Simulation summary

ordered Zn0.5Hg0.5Te (space group P-4m2)
functional: DFT (LDA)
remark: doubtful: it includes the strain energy of another functional's geometry
energy relative to the composition-weighted average of ZnTe and HgTe in their F-43m forms: 12.45 meV/atom